DFT results

compound, symmetry, system, method, remark, result
Mg4InGaP2N8, No. 6, -, DD-RSH-CAM, -, calculated energy gap 4.44 eV
NbW4Mo, No. 12, -, LDA, -, N(E) within ~0.2 eV of EF 0.423 states/eV per atom
LiGdCd10O8S4, P1, -, r²SCAN, -, ΔEf -1.27 eV per atom
Ca2MgAsP, No. 36, -, r²SCAN, -, atomic volume 24.5 Å³/atom
YMgGe, No. 62, -, r²SCAN, -, EFG tensor eigenvalue Vzz for Y -1.99 ×10²¹ V/m²; electric field gradient asymmetry η at the yttrium nucleus 0.85; EFG tensor eigenvalue Vzz for Mg 0.38 ×10²¹ V/m²; electric field gradient asymmetry η at the magnesium nucleus 0.82; Mg quadrupolar coupling magnitude 1.81 MHz; max. NQR freq. (Mg) 0.494 MHz
BiGaCrO6, No. 102, -, r2SCAN+SOC, -, orbital moment per Cr atom (M ∥ c) -0.023 μB; μ_orb of Cr (spins ∥ a) -0.035 μB
ScZnInO4, Imma, -, GGA-PBEsol, -, lowest optical phonon frequency at Γ (imaginary shown as negative) 78.32 1/cm; average electronic part of the relative permittivity 4.574; isotropic average of the lattice thermal conductivity tensor at 300 K 13.43 W/m-K; mean κ_lat of the monoisotopic crystal at T = 300 K 13.52 W/m-K; static refractive index n(0) averaged over directions 2.139
Ba2SrTi3O9, No. 8, sheared by +4.5% between the [001] and [100] axes, r²SCAN, -, avg. NN distance rNN 2.058 Å; smallest first-neighbour distance of titanium 1.879 Å; largest Ti–ligand distance in the first coordination shell 2.133 Å
Mo3OsBe8, P3m1, -, r²SCAN, -, reflectance at 450 nm 58 %; reflectance at 550 nm 55 %; reflectance at 633 nm 59 %; reflectance at 650 nm 59 %
scandium sesquisulfide (Sc2S3), No. 62, at T = 300 K, r²SCAN, -, κL along a 2.7 W/m-K; κL along b 1.9 W/m-K; κL along c 2.2 W/m-K
MgGe2O5, No. 15, -, r2SCAN shifted to the HSE06 gap, -, "energy at which direct absorption first reaches 1 per micrometre 4.77 eV; calculated absorption onset relative to the band gap 0.35 eV; energy at which direct absorption first reaches 10 per micrometre 5.92 eV; linear absorption coefficient (direct transitions, 589 nm) 0.00 per μm; ideal solar conversion efficiency of a 0.5 micron thick PV cell without phonon-assisted absorption 0.0 %"
Nb2Ru5GaB2, No. 127, "Ru_i migration, path: the easiest that leads in all three directions", r2SCAN on a learned potential's paths, -, energy barrier for 3D migration 1.66 eV
BaSrAg2S2F2, No. 99, -, r2SCAN+SOC, -, ratio of electrical conductivity to relaxation time at 900 K without doping 0.00014 ×10¹⁸ per Ω m s
Cs4H2BrCl, No. 10, -, r2SCAN+rVV10, -, Cl quadrupolar coupling magnitude 1.20 MHz; max. NQR freq. (Cl) 0.608 MHz
cubic erbium antimonide (100)/cubic rubidium hydride (100) contact, -, -, r2SCAN+rVV10 with HSE06 band edges, this method failed a lab check: a barrier's change between two metals on one substrate; 4f levels left out, electron Schottky barrier 0.273 eV; hole Schottky barrier 3.63 eV
Sn2Ge5Si, Pmm2, "neutral Ge vacancy (site 3 of 5), 32-atom cell", r²SCAN, -, mean outward relaxation of the nearest neighbours around the defect -0.264 Å; maximum displacement of a host atom from its unrelaxed position 0.369 Å